At the r2SCAN meta-GGA level, Sc2Se3 [C2/c] shows an average Sc Bader charge of 1.80 e and an average Se Bader charge of -1.20 e.

At the r2SCAN+rVV10 level, SrSbAs [Pm, monoclinic] shows an average Sr Bader charge of 1.39 e, an average Sb Bader charge of -0.49 e and an average As Bader charge of -0.89 e.

According to r2SCAN meta-GGA, Y2VZnN [P4/mmm] has an average Y Bader charge of 1.58 e, an average V Bader charge of 0.37 e, an average Zn Bader charge of -1.57 e and an average N Bader charge of -1.95 e.

According to r2SCAN+U+rVV10, Li<sub>2</sub>CuPuCl<sub>8</sub> [P-1, triclinic] has an average Li Bader charge of 0.92 e, an average Cu Bader charge of 1.03 e, an average Pu Bader charge of 2.26 e and an average Cl Bader charge of -0.64 e.

At the r2SCAN meta-GGA level, Ho2O2Se [P-3m1] shows an average Ho Bader charge of 2.09 e, an average O Bader charge of -1.42 e and an average Se Bader charge of -1.34 e.

At the r2SCAN meta-GGA level, LaNiGa [C2/m, monoclinic] shows an average La Bader charge of 1.31 e, an average Ni Bader charge of -0.76 e and an average Ga Bader charge of -0.55 e.

According to r2SCAN meta-GGA, CmIr<sub>2</sub> [Fd-3m, cubic] has an average Bader charge of Cm of 1.44 e and an average Ir Bader charge of -0.72 e.

At the r2SCAN meta-GGA level, CaRh2P2 [P-3m1] shows an average Ca Bader charge of 1.40 e, an average Rh Bader charge of -0.23 e and an average P Bader charge of -0.47 e.

According to r2SCAN+rVV10, La6PtTe2 [P-62m] has an average La Bader charge of 0.87 e, an average Pt Bader charge of -2.14 e and an average Te Bader charge of -1.54 e.

At the r2SCAN meta-GGA level, Ca<sub>2</sub>Pd<sub>6</sub>As [C2/m, monoclinic] shows an average Ca Bader charge of 1.40 e, an average Pd Bader charge of -0.46 e and an average As Bader charge of -0.03 e.

According to r2SCAN meta-GGA, Mg<sub>3</sub>SeS<sub>2</sub> [Immm, orthorhombic] has an average Mg Bader charge of 1.70 e, an average Se Bader charge of -1.67 e and an average S Bader charge of -1.72 e.

At the r2SCAN meta-GGA level, ZrCo<sub>3</sub>P<sub>2</sub> [C2/m, monoclinic] shows an average Zr Bader charge of 1.76 e, an average Co Bader charge of -0.05 e and an average P Bader charge of -0.81 e.

At the r2SCAN meta-GGA level, CuV4O11 [Cm] shows an average Cu Bader charge of 1.36 e, an average V Bader charge of 2.32 e and an average O Bader charge of -0.97 e.

According to r2SCAN+rVV10, TlAuHfTe3 [P21/m] has an average Tl Bader charge of 0.50 e, an average Au Bader charge of -0.37 e, an average Hf Bader charge of 1.83 e and an average Te Bader charge of -0.66 e.

According to r2SCAN+U, spinel CoFe<sub>2</sub>O<sub>4</sub> [Fd-3m, cubic] has an average Co Bader charge of 1.38 e, an average Fe Bader charge of 1.91 e and an average O Bader charge of -1.30 e.

At the r2SCAN meta-GGA level, Ca<sub>4</sub>InGa [C2/c, monoclinic] shows an average Ca Bader charge of 1.24 e, an average In Bader charge of -2.93 e and an average Ga Bader charge of -2.01 e.